DFT results

Formula  Symmetry  Functional  Lowest of the three principal plasma energies [eV]  Intermediate-to-maximum principal plasma frequency ratio  Solar absorption efficiency of a flat surface [%]  Daylight transmittance at a film thickness of 200 nm [%]  Plasmonic quality factor −ε1/ε2 at 555 nm  R at 555 nm [%]
Li3Ti4O8  Cm  r2SCAN meta-GGA  0.79  0.56  61  1  0.00  35